Compound  Space group  Case  expt.  Method  Remark  Sommerfeld coefficient [mJ/(mol K²)]
Mo2CuAl  I4/mmm  on the lattice of V2CuAl  -  PBEsol+DMFT  -  4.856
RhPt3 intermetallic  No. 221  -  -  PBEsol+DMFT  -  20.904
PdNi2 intermetallic  No. 164  -  -  PBEsol+DMFT  -  72.36
molybdenum vanadium platinum selenide MoVPt2Se8  No. 3  -  -  PBEsol+DMFT  -  20.48
CoPd4Sn5  P4/mmm  -  -  PBEsol+DMFT  -  12.72
VIr3 intermetallic  No. 194  -  -  PBEsol+DMFT  -  3.856
cadmium ruthenium nickel carbide CdRuNi2C  No. 123  -  -  PBEsol+DMFT  -  4.965
ZrWMo2 intermetallic  No. 225  -  -  PBEsol+DMFT  -  6.816
CoCu  P-3m1  at 15 GPa  -  PBEsol+DMFT  -  13.488
As1 Co2 P1 Sr1  No. 107  (100) surface plane, 7.6 Å film  -  PBEsol+DMFT  -  13.390
NiAl4 intermetallic  No. 139  -  -  PBEsol+DMFT  -  3.970
Co4Ni4N  I4/mmm  +3.6% uniaxial strain along [001], other dimensions held  -  PBEsol+DMFT  -  150.93
atokite (Pd3Sn)  -  -  -  PBEsol+DMFT  -  1.740
RuCo3Rh intermetallic  No. 160  -  -  PBEsol+DMFT  -  50.00
cobalt nickel indium antimonide CoNiInSb  No. 51  +3% biaxial strain in the (100) plane  -  PBEsol+DMFT  -  27.492
IrCo3 intermetallic  No. 44  +1.6% biaxial strain in the (001) plane, other dimensions held  -  PBEsol+DMFT  -  49.32
V3Ag intermetallic  No. 223  -  -  PBEsol+DMFT  -  40.28
Y3Fe4Ga4 intermetallic  No. 217  (001) surface plane, 7.3 Å film  -  PBEsol+DMFT  -  60.03
magnesium rhodium cobalt carbide MgRhCo2C  No. 123  +1.5% biaxial strain in the (001) plane  -  PBEsol+DMFT  -  23.295
ScRhPd2 intermetallic  No. 123  -  -  PBEsol+DMFT  -  12.272
Ti3Au5 intermetallic  No. 123  +0.75% shear strain between [001] and [100]  -  PBEsol+DMFT  -  26.304
CaNi2AlSi  I-4m2  -  -  PBEsol+DMFT  -  7.315
NbCo2Pb intermetallic  No. 225  -  -  PBEsol+DMFT  -  31.328
niobium monoxide (NbO)  No. 187  -  NbO (ordered defect NaCl, Pm-3m): Sommerfeld coefficient = 2.48 mJ/(mol K²)  PBEsol+DMFT  -  2.612
Mo3 P6 Sb2 W1  No. 8  -  -  PBEsol+DMFT  -  5.08
titanium magnesium nitride Ti3MgN2  No. 194  -  -  PBEsol+DMFT  doubtful: differences from other cells or methods may come from unequal k-meshes, smearings or other settings  8.094
titanium tungsten cobalt germanide Ti2WCo3Ge3  No. 38  (010) surface plane, 10.5 Å film  -  PBEsol+DMFT  -  36.261
Y6Ni2LiCu3Al6  P-6  -  -  PBEsol+DMFT  -  34.09
Zr3Fe2Ni intermetallic  No. 139  -  -  PBEsol+DMFT  -  13.584
tetragonal diiron boride (Fe2B)  -  at 16 GPa  Fe2B (I4/mcm) at ambient pressure: Sommerfeld coefficient = 10.641 mJ/(mol K²)  PBEsol+DMFT  -  35.64
FeIr3 intermetallic  No. 123  -  -  PBEsol+DMFT  -  14.304
Hf5Os4Co intermetallic  No. 123  +1.5% biaxial strain in the (001) plane  -  PBEsol+DMFT  -  11.17